First-principles data

| Formula | Space group | Case | Functional | Calculated band-gap energy [eV] | experiment |
|---|---|---|---|---|---|
| Na3MoCl6 | P63/mcm | - | r²SCAN+rVV10 | 2.64 | - |
| MgCuAs | P4/nmm | (001) surface, 18.7 Å film | DFT (PBEsol) | 0.00 | - |
| Fe₃Ge₈Te₈ | No. 8 | - | DFT (r2SCAN) | 0.00 | - |
| Sc₂Zr₂C₃ | No. 65 | - | r²SCAN+rVV10 | 0.00 | - |
| NaCl-type BaSe | - | -0.5% isotropic strain within the (001) plane | HSE06@PBE | 2.69 | unstrained BaSe (NaCl type, Fm-3m): band gap = 3.42 eV (single crystal, 2 K, indirect, X conduction band to Gamma valence band) |
| K₅AuO₂I₂ | No. 139 | - | hybrid DFT (HSE06) | 2.68 | - |
| Ba₂AuO₂Br | No. 166 | - | r²SCAN+rVV10 | 2.50 | - |
| LuO(OH) | No. 11 | - | DD-r²SCANH with spin-orbit coupling | 6.91 | - |
| YCuSe₂ | No. 156 | - | hybrid DFT (HSE06) | 2.10 | - |
| Ag₅VS₄Cl₂ | No. 38 | - | hybrid DFT (HSE06) | 1.22 | - |
| Pb7S5Te2 | C2/m | - | HSE06@PBE | 0.58 | - |
| K2CdF2Br2 | P4/mmm | on the lattice of K2CdF2I2 | HSE06@PBE | 4.47 | - |